crystal & symmetry & case & functional & calculated E_g [eV] \\
\hline
Ca3FeN3 & Cmcm & (001) surface, 12.4 Å film & GGA-PBEsol & 0.00 \\